First-principles data

According to r²SCAN+U, NaNiIrF6 [P-31c] has a unit cell volume (Z = 2) of 232.4 Å³.